DFT results

Sr4LaCo5O15 (C2) by r2SCAN+U -> energy above hull 46 meV/atom, states at Fermi level 0.13 per eV per atom, unenhanced Sommerfeld coefficient 7.8 mJ/(mol K²), density 5.94 g/cm³